Calculated properties

| Formula | Symmetry | Method | r2SCAN plasma frequency [eV] |
|---|---|---|---|
| HfMo2B2 | P4/mbm | the bands' velocities (r2SCAN, with PBEsol's spin-orbit correction) | 2.89 |